Simulation summary

Compound; Theory; Remark; Result
CsGeI3(11-20)/As2Se3(010); r²SCAN+rVV10 with HSE06 band edges; -; "valence-band offset (CsGeI3 minus As2Se3) 0.48 eV; conduction-band offset (CsGeI3 minus As2Se3) -0.41 eV"
I-42d ZnGeAs2(101) on I-42d CdSnP2(101), fit 3; r²SCAN+rVV10 with dielectric-dependent hybrid r²SCAN band edges; not checked against measurements; "valence-band offset (ZnGeAs2 minus CdSnP2) 0.45 eV; conduction-band offset (ZnGeAs2 minus CdSnP2) 0.13 eV"
I41/a CaZnF4(001) on Fd-3m Si(100); r²SCAN+rVV10 with HSE06 band edges; -; "valence-band offset (CaZnF4 minus Si) -5.72 eV; conduction-band offset (CaZnF4 minus Si) 0.990 eV"
CdTe(110)/Cu2ZnGeS4(110); r²SCAN+rVV10 with HSE06 band edges; -; "valence-band offset (CdTe minus Cu2ZnGeS4) 0.447 eV; conduction-band offset (CdTe minus Cu2ZnGeS4) 0.0766 eV"
LaGaO3(100)/BaSrTi2O6(100) [perovskite (110)]; r²SCAN+rVV10 with HSE06 band edges; -; "valence-band offset (LaGaO3 minus BaSrTi2O6) -0.17 eV; conduction-band offset (LaGaO3 minus BaSrTi2O6) 2.02 eV"
CdSiAs2(110)/CuBr(110); r²SCAN+rVV10; this method missed its lab check; "valence-band offset (CdSiAs2 minus CuBr) -0.38 eV; conduction-band offset (CdSiAs2 minus CuBr) -0.13 eV"
CoO(100)/MgMoN2(10-12); r²SCAN+rVV10 with HSE06 band edges; -; "valence-band offset (CoO minus MgMoN2) -1.57 eV; conduction-band offset (CoO minus MgMoN2) 0.760 eV"
BaCO3(001)/rhombohedral MoS2(0001); r²SCAN+rVV10 with HSE06 band edges; -; "valence-band offset (BaCO3 minus MoS2) -0.30 eV; conduction-band offset (BaCO3 minus MoS2) 4.56 eV"
R3m GeTe(11-20) on P42/mnm TiO2(110); r²SCAN+rVV10 with HSE06 band edges; -; "valence-band offset (GeTe minus TiO2) 3.09 eV; conduction-band offset (GeTe minus TiO2) 0.42 eV"
BeSiN2(100)/SrGa4O7(100); r²SCAN+rVV10 with HSE06 band edges; -; "valence-band offset (BeSiN2 minus SrGa4O7) -0.62 eV; conduction-band offset (BeSiN2 minus SrGa4O7) 1.51 eV"
MgGeAs2(101)/CuInSe2(101), fit 2; r²SCAN+rVV10 with dielectric-dependent hybrid r²SCAN band edges; this method missed its lab check; "valence-band offset (MgGeAs2 minus CuInSe2) 0.40 eV; conduction-band offset (MgGeAs2 minus CuInSe2) 1.31 eV"
K2S(111)/Si(111); r²SCAN+rVV10 with HSE06 band edges; -; "valence-band offset (K2S minus Si) -0.101 eV; conduction-band offset (K2S minus Si) 2.14 eV"